WPt (space group Pmma); r²SCAN; resistivity temperature coefficient α at room temperature 0.36 % per K; 77 K resistivity 2.5 μΩ cm; resistivity of a 8 nm nanowire along the most favorable of the three axes at room temperature 15 μΩ cm; electronic mean free path λ at room temperature weighted by contribution to the current 7.3 nm; Drude relaxation time at room temperature 11 fs; κe (Wiedemann–Franz, 300 K) 45 W m⁻¹ K⁻¹
Ti7HfN8 (space group No. 225); PBEsol + spin-orbit coupling; resistivity temperature coefficient α at room temperature 0.44 % per K; 77 K resistivity 1.3 μΩ cm; resistivity of a 8 nm nanowire along the most favorable of the three axes at room temperature 23 μΩ cm; electronic mean free path λ at room temperature weighted by contribution to the current 3.9 nm; Drude relaxation time at room temperature 5.4 fs; κe (Wiedemann–Franz, 300 K) 41 W m⁻¹ K⁻¹
Bi2GaHf6 (space group No. 189); r²SCAN; resistivity temperature coefficient α at room temperature 0.35 % per K; 77 K resistivity 11 μΩ cm; resistivity of a 8 nm nanowire along the most favorable of the three axes at room temperature 43 μΩ cm; electronic mean free path λ at room temperature weighted by contribution to the current 9.4 nm; Drude relaxation time at room temperature 25 fs; κe (Wiedemann–Franz, 300 K) 13 W m⁻¹ K⁻¹
Au2SrSi2 (space group No. 139); r²SCAN; resistivity temperature coefficient α at room temperature 0.36 % per K; 77 K resistivity 3.0 μΩ cm; resistivity of a 8 nm nanowire along the most favorable of the three axes at room temperature 27 μΩ cm; electronic mean free path λ at room temperature weighted by contribution to the current 9.0 nm; Drude relaxation time at room temperature 9.1 fs; κe (Wiedemann–Franz, 300 K) 44 W m⁻¹ K⁻¹
Cu3AsS4 (space group No. 215); r²SCAN; resistivity temperature coefficient α at room temperature 0.37 % per K; 77 K resistivity 10 μΩ cm; resistivity of a 8 nm nanowire along the most favorable of the three axes at room temperature 120 μΩ cm; electronic mean free path λ at room temperature weighted by contribution to the current 6.0 nm; Drude relaxation time at room temperature 15 fs; κe (Wiedemann–Franz, 300 K) 10 W m⁻¹ K⁻¹
MoAl12 (space group Im-3); r²SCAN; resistivity temperature coefficient α at room temperature 0.40 % per K; 77 K resistivity 2.1 μΩ cm; resistivity of a 8 nm nanowire along the most favorable of the three axes at room temperature 50 μΩ cm; electronic mean free path λ at room temperature weighted by contribution to the current 11 nm; Drude relaxation time at room temperature 15 fs; κe (Wiedemann–Franz, 300 K) 33 W m⁻¹ K⁻¹
β-brass (CuZn) (space group Pm-3m); r²SCAN; resistivity temperature coefficient α at room temperature 0.35 % per K; 77 K resistivity 0.73 μΩ cm; resistivity of a 8 nm nanowire along the most favorable of the three axes at room temperature 11 μΩ cm; electronic mean free path λ at room temperature weighted by contribution to the current 19 nm; Drude relaxation time at room temperature 13 fs; κe (Wiedemann–Franz, 300 K) 190 W m⁻¹ K⁻¹
YZnSn2 (space group P4/nmm); PBEsol + spin-orbit coupling; resistivity temperature coefficient α at room temperature 0.34 % per K; 77 K resistivity 6.9 μΩ cm; resistivity of a 8 nm nanowire along the most favorable of the three axes at room temperature 47 μΩ cm; electronic mean free path λ at room temperature weighted by contribution to the current 5.4 nm; Drude relaxation time at room temperature 6.3 fs; κe (Wiedemann–Franz, 300 K) 23 W m⁻¹ K⁻¹
phi-In2Ag (space group No. 140); r²SCAN; resistivity temperature coefficient α at room temperature 0.34 % per K; 77 K resistivity 3.0 μΩ cm; resistivity of a 8 nm nanowire along the most favorable of the three axes at room temperature 25 μΩ cm; electronic mean free path λ at room temperature weighted by contribution to the current 8.0 nm; Drude relaxation time at room temperature 5.6 fs; κe (Wiedemann–Franz, 300 K) 56 W m⁻¹ K⁻¹
In2Hg2Sr (space group No. 139); r²SCAN; resistivity temperature coefficient α at room temperature 0.34 % per K; 77 K resistivity 4.7 μΩ cm; resistivity of a 8 nm nanowire along the most favorable of the three axes at room temperature 33 μΩ cm; electronic mean free path λ at room temperature weighted by contribution to the current 7.3 nm; Drude relaxation time at room temperature 7.0 fs; κe (Wiedemann–Franz, 300 K) 36 W m⁻¹ K⁻¹
Rh3YSi2 (space group No. 74); r²SCAN; resistivity temperature coefficient α at room temperature 0.37 % per K; 77 K resistivity 3.9 μΩ cm; resistivity of a 8 nm nanowire along the most favorable of the three axes at room temperature 26 μΩ cm; electronic mean free path λ at room temperature weighted by contribution to the current 17 nm; Drude relaxation time at room temperature 28 fs; κe (Wiedemann–Franz, 300 K) 32 W m⁻¹ K⁻¹
MoW (space group No. 227); r²SCAN; resistivity temperature coefficient α at room temperature 0.38 % per K; 77 K resistivity 0.72 μΩ cm; resistivity of a 8 nm nanowire along the most favorable of the three axes at room temperature 18 μΩ cm; electronic mean free path λ at room temperature weighted by contribution to the current 15 nm; Drude relaxation time at room temperature 14 fs; κe (Wiedemann–Franz, 300 K) 120 W m⁻¹ K⁻¹